First-principles data

| formula | symmetry | case | method | hole mobility from full matrix elements [cm²/(V s)] |
|---|---|---|---|---|
| MgIn2SnO6 | R3 | carriers: holes | full matrix elements in PBEsol, on HSE06's bands | 6.2 |